{"formula": "chalcopyrite ZnSnAs2", "sg": "I-42d", "xc": "LDA", "unit cell volume [Å³]": 388.5, "number of atoms in the cell": 16}
{"formula": "BaBi2O4", "sg": "C2/m, No. 12", "xc": "r2SCAN", "conventional cell volume [Å³]": 602.8, "number of atoms in the cell": 28}
{"formula": "Ge3C2", "sg": "R3m", "xc": "rev-vdW-DF2", "cell volume V (hexagonal axes, Z = 6) [Å³]": 447.1, "volume per atom [Å³]": 14.90}
{"formula": "RbNaCdTe2", "sg": "I-4m2", "xc": "r2SCAN", "conventional cell volume [Å³]": 351.9, "number of atoms in the cell": 10, "volume per atom [Å³]": 35.19}
{"formula": "Ba2ZnO3", "sg": "C2/c, No. 15", "xc": "r2SCAN+rVV10", "unit-cell volume [Å³]": 822.7, "number of atoms in the cell": 48}
{"formula": "CaAu3B", "sg": "P-6m2, No. 187", "xc": "r2SCAN", "volume of the unit cell (Z = 1) [Å³]": 89.43}
{"formula": "Ni3Cu2Al", "sg": "C2/m, No. 12", "xc": "r2SCAN", "volume of the unit cell (Z = 2) [Å³]": 133.2}
{"formula": "cubic perovskite LaFeO3", "xc": "SevenNet-0 (machine-learned potential)", "unit cell volume [Å³]": 61.89, "number of atoms in the cell": 5}
{"formula": "V2Pd8As", "sg": "Immm", "xc": "r2SCAN", "unit cell volume [Å³]": 335.5, "number of atoms in the cell": 22, "volume per atom [Å³]": 15.25}
{"formula": "Al3P2As", "sg": "P3m1, No. 156", "xc": "PBE", "unit-cell volume (Z = 1) [Å³]": 130.6, "volume per atom [Å³]": 21.76}
{"formula": "ordered Mg0.4Hg0.6Te0.5S0.3Se0.2", "sg": "C2, No. 5", "xc": "PBEsol", "cell volume V (40 atoms) [Å³]": 1183}
{"formula": "Heusler Ru2TaGa", "xc": "r2SCAN", "unit cell volume (16 atoms) [Å³]": 232.6}
{"formula": "CsAg2InCl6", "sg": "R3, No. 146", "xc": "r2SCAN+rVV10", "unit cell volume (hexagonal axes) [Å³]": 800.4, "number of formula units Z": 3}
{"formula": "Al4Sb3As", "sg": "P-43m, No. 215", "xc": "PBE", "unit cell volume [Å³]": 227.1, "number of formula units Z": 1, "volume per atom [Å³]": 28.38}
{"formula": "BaFe2Ga3", "sg": "Cmcm, No. 63", "xc": "r2SCAN", "unit cell volume (24 atoms) [Å³]": 457.7}
{"formula": "Ba2Sc3Sn4", "sg": "P21/c, No. 14", "xc": "r2SCAN", "cell volume V [Å³]": 532.6, "number of formula units Z": 2}
{"formula": "L10 FeNi", "sg": "P4/mmm, No. 123", "xc": "LDA", "cell volume V [Å³]": 20.68, "number of atoms in the cell": 2, "volume per atom [Å³]": 10.34}
{"formula": "CsNiInCl6", "sg": "P312, No. 149", "xc": "r2SCAN+U+rVV10", "conventional cell volume [Å³]": 274.7, "number of formula units Z": 1, "volume per atom [Å³]": 30.52}
{"formula": "CoNiCuSn", "sg": "P21/m, No. 11", "xc": "PBE", "cell volume V (Z = 2) [Å³]": 107.8, "volume per atom [Å³]": 13.48}
{"formula": "AgInGa4S4Se4", "sg": "P-42m, No. 111", "xc": "LDA", "conventional cell volume [Å³]": 321.1, "number of formula units Z": 1, "volume per atom [Å³]": 22.93}
{"formula": "La2MgAl2", "sg": "P4/mbm, No. 127", "xc": "r2SCAN", "unit-cell volume (Z = 2) [Å³]": 283.5}
{"formula": "CrNi6Rh", "sg": "Fmmm, No. 69", "xc": "r2SCAN", "unit cell volume [Å³]": 362.2, "number of atoms in the cell": 32}
{"formula": "AgHgPS4", "sg": "I-4, No. 82", "xc": "BEEF-vdW", "unit cell volume (14 atoms) [Å³]": 363.2, "volume per atom [Å³]": 25.94}
{"formula": "Pb2F3Cl", "sg": "R3m, No. 160", "xc": "PBE", "unit cell volume (hexagonal axes, Z = 3) [Å³]": 393.0}